First-principles data

With EAM (force field), we obtain for CuAl2-type Ta2Ni ((100) in-plane biaxial strain of -2%) an energy relative to the unstrained cell of 5.596 meV/atom and a mean in-plane stress, positive in tension of -2.932 GPa. With Boltzmann equation in PET-MAD, on a structure that the potential relaxed and DFT didn't, we obtain for rhombohedral ordered TlScTe0.5Se1.5 (R3m) (temperature: 300) a share of the lattice thermal conductivity that is tunnelling between modes at 300 K by the Boltzmann equation in a learned potential of 9.00 %, a share of the heat-carrying phonons' scattering that is by four-phonon collisions at 300 K by the Boltzmann equation in a learned potential of 18.0 %, a free path beyond which half of the heat is carried at 300 K by the Boltzmann equation in a learned potential of 4.2 nm, a lattice thermal conductivity along a at 300 K by the Boltzmann equation in a learned potential of 1.46 W/(m K), a lattice thermal conductivity along b at 300 K by the Boltzmann equation in a learned potential of 1.46 W/(m K) and a lattice thermal conductivity along c at 300 K by the Boltzmann equation in a learned potential of 0.60 W/(m K).